Computed values

Q: What does r²SCAN+U give for pyroxmangite (manganese metasilicate)?
A: The effective mass of electrons (44° from the normal to the a–c plane) is 0.44 m_e, the electron effective mass me* at 19° from a is 0.46 m_e and the electron effective mass along a direction 40° from [001] is 0.48 m_e.

Task: estimate the r²SCAN+U result for MnSb3(PO4)6 (space group P1).
Answer: c-axis electron effective mass 10 m_e and me* along a 39 m_e

Q: What does r²SCAN give for LuBiO3 (space group R-3)?
A: The me* (∥ ab) is 1.4 m_e and the c-axis electron effective mass is 0.38 m_e.

Q: What does r²SCAN+U give for AgMnF4 (space group P21/c)?
A: The electron effective mass along a direction 14° from [10−1] is 2.2 m_e, the me* along b is 4.2 m_e and the electron effective mass along a direction 17° from [101] is 6.1 m_e.

Q: What does r²SCAN give for NaEu(SO4)2 (space group P21/m)?
A: The me* (3° from a*) is 11 m_e.

Q: What does r²SCAN+rVV10 give for CoPaTe2 (space group P1)?
A: The electron effective mass along a direction 18° from [1−10] is 0.58 m_e, the electron effective mass along a direction 6° from [110] is 1.9 m_e and the electron mass 17° off the ab-plane normal is 3.5 m_e.

Task: estimate the r²SCAN+U+rVV10 result for Tl3CuMn2Cl8 (space group P-3m1).
Answer: me* (∥ ab) 1.4 m_e and c-axis electron effective mass 1.0 m_e

Q: What does r²SCAN+rVV10 give for K2ZnCl4 (potassium tetrachlorozincate) (space group Pnma)?
A: The me* along a is 0.44 m_e, the me* along b is 0.45 m_e and the c-axis electron effective mass is 0.49 m_e.

Task: estimate the r²SCAN result for CaYIO6 (space group P-31c).
Answer: me* (∥ ab) 0.74 m_e and c-axis electron effective mass 0.93 m_e

Q: What does r²SCAN give for LaMoBO6 (space group P21)?
A: The me* along b is 2.5 m_e and the electron effective mass along a direction 7° from [101] is 18 m_e.

Task: estimate the r²SCAN result for Na2CuF4 (space group P21/c).
Answer: electron effective mass along a direction 17° from [101] 5.7 m_e and me* along b 6.7 m_e

Q: What does r²SCAN+rVV10 give for RbIrHCl6 (space group Pm)?
A: The effective mass of electrons in the [101] direction is 3.0 m_e, the me* along b is 3.2 m_e and the effective mass of electrons in the [10−1] direction is 34 m_e.

Q: What does r²SCAN+rVV10 give for BaAg2PuCl8 (space group P-1)?
A: The electron effective mass along a direction 17° from [110] is 50 m_e.

Q: What does r²SCAN+rVV10 give for C8H20ClCrNO3 (space group C2)?
A: The electron effective mass along a direction 6° from [10−1] is 35 m_e.

Task: estimate the r²SCAN+rVV10 result for ZrSe3 (zirconium triselenide) (space group P21/m).
Answer: me* (3° from a*) 0.14 m_e, electron effective mass along a direction 3° from [001] 2.9 m_e and me* along b 7.3 m_e

Task: estimate the r²SCAN+U result for KUCl6 (space group C2).
Answer: electron mass 19° off the ab-plane normal 23 m_e, me* along b 39 m_e and electron effective mass me* at 19° from a 41 m_e